SevenNet-0+D3(BJ) (machine-learned potential) gives InGaAl2O6 (Cm) a cell volume of 217.0 Å³ and a number of formula units Z of 2.